Calculated properties

r²SCAN predicts that Ag1 Ir2 Ni1 (No. 99) has a cell volume of 56.34 Å³, a number of formula units Z of 1 and a volume per atom of 14.09 Å³.